First-principles data

| Crystal | Space group | Method | Permittivity at 633 nm (ε1) | Permittivity at 633 nm (ε2) |
|---|---|---|---|---|
| TaV2Au2 | I4/mmm | r2SCAN | 6.6 | 28 |
| BaPd$_4$Sn$_{12}$ | Im$\bar{3}$, no. 204 | r2SCAN | -7.9 | 25 |
| Mg$_3$RhCu | Cmcm, no. 63 | r2SCAN | -6.1 | 11 |
| La$_2$YMg$_9$ | R$\bar{3}$m, no. 166 | r2SCAN | -11 | 19 |
| La$_4$NiGa$_{12}$ | Im$\bar{3}$m, no. 229 | r2SCAN | -12 | 31 |
| Ti4CN3 | Pm-3m | r2SCAN | -4.2 | 4.6 |
| Sc$_3$RuAl$_3$Ge$_2$ | P$\bar{6}$2m, no. 189 | r2SCAN | 10 | 20 |
| YMg3Ag | P21/m | r2SCAN | -9.7 | 18 |
| Sc6Ru5Cu | Immm | r2SCAN | 0.88 | 13 |
| Y$_3$Se$_4$ | I4/mmm, no. 139 | r²SCAN+rVV10 | 4.8 | 1.4 |
| Ir$_6$In$_5$B$_2$ | P$\bar{6}$2m, no. 189 | r2SCAN | -1.8 | 16 |
| CaCo$_2$Si$_2$N | I4/mmm, no. 139 | r2SCAN | 5.3 | 12 |
| MgRuSi | Pnma, no. 62 | r2SCAN | -4.1 | 20 |
| NaAgF$_5$ | C2/c, no. 15 | r2SCAN | 1.7 | 0.38 |
| Ba2RhZn2 | C2/m | r2SCAN | -2.8 | 17 |
| LaPd6Sb4 | P-6m2 | r2SCAN | -3.2 | 14 |
| BaAg5In7 | Imm2 | r2SCAN | -20 | 24 |
| CaCuAl | Pbcm, no. 57 | r2SCAN | -11 | 14 |
| La$_3$Mg$_3$Ir$_2$In | P$\bar{6}$2m, no. 189 | r2SCAN | -3.9 | 21 |
| CaLa$_2$Sb$_2$ | P4/mbm, no. 127 | r²SCAN+rVV10 | 8.6 | 10 |
| Sn$_2$AsP | Amm2, no. 38 | r2SCAN | 13 | 23 |
| Ca$_2$MgAu$_3$Zn$_4$ | P$\bar{4}$m2, no. 115 | r2SCAN | -19 | 12 |
| Sc$_2$PdAgGa$_4$ | Amm2, no. 38 | r2SCAN | -0.22 | 23 |
| SrPdGa | P2$_1$/c, no. 14 | r2SCAN | -8.0 | 14 |